Computed values

| Compound | Symmetry | Method | Remark | Formation energy per atom [eV atom⁻¹] | experiment |
|---|---|---|---|---|---|
| AsAuCa | No. 186 | DFT-LDA | - | -0.93 | - |
| sodium hydrogen difluoride | No. 58 | SCAN | doubtful: it includes the strain energy of another functional's geometry | -2.40 | NaHF2 (R-3m): formation enthalpy = -216.6 kcal/mol, or -2.348 eV/atom (298 K) |